DFT results

## Bi2Mg4O9 (bismuth magnesium oxide) [P-3c1, No. 165], at 600 K
r²SCAN results
lattice component of thermal conductivity (κl): 3.8 W/(m K)
isotopically pure lattice thermal conductivity: 3.8 W/(m K)
lattice thermal conductivity κL for 100 nm grains: 2.7 W/(m K)
lattice contribution to the thermal diffusivity: 1.1 mm²/s
isochoric heat capacity per unit volume: 3.35 MJ/(m³ K)
heat-capacity-weighted relative anharmonic linewidth (% of phonon frequency): 3.1